With HSE06, we obtain for tetragonal KCsSe [#129] a unit cell volume (6 atoms) of 242.7 Å³.
With HSE06, we obtain for orthorhombic WLaB₄ [#55] a unit cell volume (Z = 4) of 274.6 Å³.